Calculated properties

formula, symmetry, case, theory, remark, heat of formation [eV atom⁻¹]
AgAu3O4, P-1, P-1 order with 46% unlike pairs, r²SCAN, doubtful, -0.17